Simulation summary

At the r2SCAN+rVV10 level, P21/c La2SiO5(010) on Fm-3m Rh(111) (remark: an idealized interface; this method failed its lab check) shows an inverse interfacial capacitance density including ionic relaxation of 0.4 m²/F and an interface contribution to EOT (relaxed ions) of 0.2 Å.

At the r2SCAN+rVV10 level, Fd-3m La2Zr2O7(110) on P63/mmc Ti(0001) (remark: an idealized interface; this method failed its lab check) shows an inverse interfacial capacitance density including ionic relaxation of -0.8 m²/F and an interface contribution to EOT (relaxed ions) of -0.3 Å.